{"formula": "Nb2Pt3", "sg": "Immm", "xc": "r2SCAN", "formation energy relative to the convex hull [meV/atom]": 21, "crystal binding energy relative to isolated atoms [eV atom⁻¹]": 6.71, "electronic DOS g(EF) [per eV per atom]": 0.56, "bare electronic specific heat coefficient γ [mJ/(mol K²)]": 6.60, "density ρ [g/cc]": 15.95, "spin-orbit-corrected formation energy per atom [eV atom⁻¹]": -0.710}
{"formula": "HfZr3Ru4", "sg": "Pmmm", "xc": "r2SCAN", "formation energy relative to the convex hull [meV/atom]": 1, "crystal binding energy relative to isolated atoms [eV atom⁻¹]": 6.83, "electronic DOS g(EF) [per eV per atom]": 0.22, "bare electronic specific heat coefficient γ [mJ/(mol K²)]": 4.16, "density ρ [g/cc]": 10.34, "spin-orbit-corrected formation energy per atom [eV atom⁻¹]": -0.757}
{"formula": "Pt2NiSn", "sg": "I4/mmm", "xc": "r2SCAN", "formation energy relative to the convex hull [meV/atom]": 60, "crystal binding energy relative to isolated atoms [eV atom⁻¹]": 5.13, "electronic DOS g(EF) [per eV per atom]": 0.45, "bare electronic specific heat coefficient γ [mJ/(mol K²)]": 4.20, "density ρ [g/cc]": 15.54, "spin-orbit-corrected formation energy per atom [eV atom⁻¹]": -0.280}
{"formula": "Lu2Cu2In", "sg": "P4/mbm", "xc": "r2SCAN", "formation energy relative to the convex hull [meV/atom]": 0.0, "crystal binding energy relative to isolated atoms [eV atom⁻¹]": 4.20, "electronic DOS g(EF) [per eV per atom]": 0.67, "bare electronic specific heat coefficient γ [mJ/(mol K²)]": 7.95, "density ρ [g/cc]": 9.99}
{"formula": "Ba3Ca12Mg", "sg": "P4/mmm", "xc": "r2SCAN", "formation energy relative to the convex hull [meV/atom]": 43, "crystal binding energy relative to isolated atoms [eV atom⁻¹]": 2.02, "electronic DOS g(EF) [per eV per atom]": 1.11, "bare electronic specific heat coefficient γ [mJ/(mol K²)]": 41.8, "density ρ [g/cc]": 2.10}
{"formula": "La2SnSb", "sg": "Cmcm", "xc": "r2SCAN+rVV10", "formation energy relative to the convex hull [meV/atom]": 14, "crystal binding energy relative to isolated atoms [eV atom⁻¹]": 4.90, "electronic DOS g(EF) [per eV per atom]": 0.50, "bare electronic specific heat coefficient γ [mJ/(mol K²)]": 4.68, "density ρ [g/cc]": 6.42, "spin-orbit-corrected formation energy per atom [eV atom⁻¹]": -1.222}
{"formula": "NbNiCuZn", "sg": "P4mm", "xc": "r2SCAN", "formation energy relative to the convex hull [meV/atom]": 67, "crystal binding energy relative to isolated atoms [eV atom⁻¹]": 4.23, "electronic DOS g(EF) [per eV per atom]": 0.63, "bare electronic specific heat coefficient γ [mJ/(mol K²)]": 5.96, "density ρ [g/cc]": 8.81}
{"formula": "Au2Zn8Ga", "sg": "C2/m", "xc": "r2SCAN", "formation energy relative to the convex hull [meV/atom]": 65, "crystal binding energy relative to isolated atoms [eV atom⁻¹]": 2.02, "electronic DOS g(EF) [per eV per atom]": 0.27, "bare electronic specific heat coefficient γ [mJ/(mol K²)]": 6.9, "density ρ [g/cc]": 9.74, "spin-orbit-corrected formation energy per atom [eV atom⁻¹]": -0.072}
{"formula": "CaAu3Si2", "sg": "C2/m", "xc": "r2SCAN", "formation energy relative to the convex hull [meV/atom]": 52, "crystal binding energy relative to isolated atoms [eV atom⁻¹]": 4.03, "electronic DOS g(EF) [per eV per atom]": 0.34, "bare electronic specific heat coefficient γ [mJ/(mol K²)]": 4.86, "density ρ [g/cc]": 9.84, "spin-orbit-corrected formation energy per atom [eV atom⁻¹]": -0.436}
{"formula": "Ca2Cu4Ga3Sn", "sg": "P-4m2", "xc": "r2SCAN", "formation energy relative to the convex hull [meV/atom]": 53, "crystal binding energy relative to isolated atoms [eV atom⁻¹]": 3.48, "electronic DOS g(EF) [per eV per atom]": 0.37, "bare electronic specific heat coefficient γ [mJ/(mol K²)]": 8.7, "density ρ [g/cc]": 6.01, "spin-orbit-corrected formation energy per atom [eV atom⁻¹]": -0.325}
{"formula": "Ga3Sn5", "sg": "Cmmm", "xc": "r2SCAN", "formation energy relative to the convex hull [meV/atom]": 227, "crystal binding energy relative to isolated atoms [eV atom⁻¹]": 2.88, "electronic DOS g(EF) [per eV per atom]": 0.45, "bare electronic specific heat coefficient γ [mJ/(mol K²)]": 8.56, "density ρ [g/cc]": 6.90, "spin-orbit-corrected formation energy per atom [eV atom⁻¹]": 0.231}
{"formula": "MgPdAu2", "sg": "I-4m2", "xc": "r2SCAN", "formation energy relative to the convex hull [meV/atom]": 33, "crystal binding energy relative to isolated atoms [eV atom⁻¹]": 3.67, "electronic DOS g(EF) [per eV per atom]": 0.23, "bare electronic specific heat coefficient γ [mJ/(mol K²)]": 2.20, "density ρ [g/cc]": 13.19, "spin-orbit-corrected formation energy per atom [eV atom⁻¹]": -0.510}
{"formula": "Hf4Co3Cu", "sg": "Pmm2", "xc": "r2SCAN", "formation energy relative to the convex hull [meV/atom]": 97, "crystal binding energy relative to isolated atoms [eV atom⁻¹]": 5.70, "electronic DOS g(EF) [per eV per atom]": 0.68, "bare electronic specific heat coefficient γ [mJ/(mol K²)]": 12.88, "density ρ [g/cc]": 12.35, "spin-orbit-corrected formation energy per atom [eV atom⁻¹]": -0.267}
{"formula": "BaAuSi", "sg": "P-6m2", "xc": "r2SCAN", "formation energy relative to the convex hull [meV/atom]": 48, "crystal binding energy relative to isolated atoms [eV atom⁻¹]": 4.04, "electronic DOS g(EF) [per eV per atom]": 0.64, "bare electronic specific heat coefficient γ [mJ/(mol K²)]": 4.53, "density ρ [g/cc]": 7.37, "spin-orbit-corrected formation energy per atom [eV atom⁻¹]": -0.684}
{"formula": "Mg2AgZn16", "sg": "R3m", "xc": "r2SCAN", "formation energy relative to the convex hull [meV/atom]": 40, "crystal binding energy relative to isolated atoms [eV atom⁻¹]": 1.60, "electronic DOS g(EF) [per eV per atom]": 0.26, "bare electronic specific heat coefficient γ [mJ/(mol K²)]": 11.4, "density ρ [g/cc]": 6.84}
{"formula": "TaNi2Se6", "sg": "C2/m", "xc": "r2SCAN+rVV10", "formation energy relative to the convex hull [meV/atom]": 79, "crystal binding energy relative to isolated atoms [eV atom⁻¹]": 4.30, "electronic DOS g(EF) [per eV per atom]": 0.35, "bare electronic specific heat coefficient γ [mJ/(mol K²)]": 7.38, "density ρ [g/cc]": 6.95, "spin-orbit-corrected formation energy per atom [eV atom⁻¹]": -0.482}
{"formula": "LuRuB4", "sg": "Pbam", "xc": "r2SCAN", "formation energy relative to the convex hull [meV/atom]": 0.0, "crystal binding energy relative to isolated atoms [eV atom⁻¹]": 6.59, "electronic DOS g(EF) [per eV per atom]": 0.14, "bare electronic specific heat coefficient γ [mJ/(mol K²)]": 1.98, "density ρ [g/cc]": 9.02}
{"formula": "Hf4Fe3Cu", "sg": "P4/mmm", "xc": "r2SCAN", "formation energy relative to the convex hull [meV/atom]": 71, "crystal binding energy relative to isolated atoms [eV atom⁻¹]": 5.55, "electronic DOS g(EF) [per eV per atom]": 0.55, "bare electronic specific heat coefficient γ [mJ/(mol K²)]": 10.32, "density ρ [g/cc]": 12.35, "spin-orbit-corrected formation energy per atom [eV atom⁻¹]": -0.141}
{"formula": "Y6Pd2Ag", "sg": "Immm", "xc": "r2SCAN", "formation energy relative to the convex hull [meV/atom]": 20, "crystal binding energy relative to isolated atoms [eV atom⁻¹]": 4.45, "electronic DOS g(EF) [per eV per atom]": 0.95, "bare electronic specific heat coefficient γ [mJ/(mol K²)]": 20.16, "density ρ [g/cc]": 5.99}
{"formula": "ScMnPt6", "sg": "P4/mmm", "xc": "r2SCAN", "formation energy relative to the convex hull [meV/atom]": 7, "crystal binding energy relative to isolated atoms [eV atom⁻¹]": 5.98, "electronic DOS g(EF) [per eV per atom]": 0.80, "bare electronic specific heat coefficient γ [mJ/(mol K²)]": 15.12, "density ρ [g/cc]": 17.17, "spin-orbit-corrected formation energy per atom [eV atom⁻¹]": -0.782}
{"formula": "La3CoGe3", "sg": "C2/m", "xc": "r2SCAN", "formation energy relative to the convex hull [meV/atom]": 58, "crystal binding energy relative to isolated atoms [eV atom⁻¹]": 4.78, "electronic DOS g(EF) [per eV per atom]": 0.54, "bare electronic specific heat coefficient γ [mJ/(mol K²)]": 8.82, "density ρ [g/cc]": 6.72}
{"formula": "TlSe3", "sg": "Aea2", "xc": "r2SCAN+rVV10", "formation energy relative to the convex hull [meV/atom]": 77, "crystal binding energy relative to isolated atoms [eV atom⁻¹]": 2.72, "electronic DOS g(EF) [per eV per atom]": 0.60, "bare electronic specific heat coefficient γ [mJ/(mol K²)]": 5.68, "density ρ [g/cc]": 6.53, "spin-orbit-corrected formation energy per atom [eV atom⁻¹]": -0.080}
{"formula": "YAuSi3", "sg": "P2/m", "xc": "r2SCAN", "formation energy relative to the convex hull [meV/atom]": 97, "crystal binding energy relative to isolated atoms [eV atom⁻¹]": 4.77, "electronic DOS g(EF) [per eV per atom]": 0.25, "bare electronic specific heat coefficient γ [mJ/(mol K²)]": 3.00, "density ρ [g/cc]": 6.58, "spin-orbit-corrected formation energy per atom [eV atom⁻¹]": -0.476}
{"formula": "Ba2Pd2In", "sg": "Fdd2", "xc": "r2SCAN", "formation energy relative to the convex hull [meV/atom]": 10, "crystal binding energy relative to isolated atoms [eV atom⁻¹]": 3.58, "electronic DOS g(EF) [per eV per atom]": 0.69, "bare electronic specific heat coefficient γ [mJ/(mol K²)]": 8.15, "density ρ [g/cc]": 6.96}